DFT results

Within PBEsol, CaMg5P4 in P-3m1 is found to have a lowest Γ-point phonon frequency excluding acoustic modes (imaginary reported as negative) of 90.83 cm⁻¹, a direction-averaged optical dielectric constant of 8.716, an average linear thermal expansion coefficient at 300 K of 14.33 ppm/°C, a Grüneisen parameter at 300 K of 1.444, a C_p at 300 K of 227.4 J/(mol K) and an entropy S at T = 298.15 K of 262.2 J/(mol K).